compound; space group; system; theory; electronic heat capacity coefficient γ [mJ/(mol K²)]
FeAs2; I4/mcm; -; PBEsol+DMFT; 5.841
A15 Mo3Sn; Pm-3n; -; PBEsol+DMFT; 6.412
Mo2GaC; C2/m; -; PBEsol+DMFT; 10.596
Al₃Ru₂; I4/mmm, tetragonal; +1% uniaxial strain along [100]; PBEsol+DMFT; 3.075